DFT results

[r²SCAN] Nb6CrGa3N2 in R32, No. 155: unit cell volume (hexagonal axes, 72 atoms) = 1032 Å³, volume per atom = 14.34 Å³
[PBEsol] Sc3Ti2N4 in R-3m, No. 166: unit cell volume (hexagonal axes) = 311.8 Å³, number of formula units Z = 3